Simulation summary

GdP7 (P21/c, #14); r2SCAN; formation energy from the elements -0.45 eV atom⁻¹
MgZr3N (Pm-3m); PBEsol; formation energy from the elements -0.81 eV atom⁻¹
arsenic pentoxide (As2O5) (P212121, #19); r²SCAN+rVV10; formation energy from the elements -1.26 eV atom⁻¹; vs lab value: formation enthalpy = -1.37 eV/atom (298 K)
TiNiSb (F-43m, #216); HSE06; formation energy from the elements -0.61 eV atom⁻¹
Ta4Nb5In (P4/mmm); r2SCAN; formation energy from the elements -0.01 eV atom⁻¹
NaPtPS4 (I4/mcm); r2SCAN; formation energy from the elements -0.69 eV atom⁻¹
La2Au3Si (Pmm2, #25); PBEsol; formation energy from the elements -0.81 eV atom⁻¹
Sr2Pd3AuSn4 (P-4m2, #115); r2SCAN; formation energy from the elements -0.70 eV atom⁻¹